Compound & Symmetry & Case & Functional & Number of unpaired electrons (q = +1) & Number of unpaired electrons (q = 0) & Number of unpaired electrons (q = -1) \\
\hline
AgCuCdSiTe4 & I-4 & In on Cd's site & r2SCAN+rVV10 with HSE06 band edges & 0.00 & 1 & 0.00 \\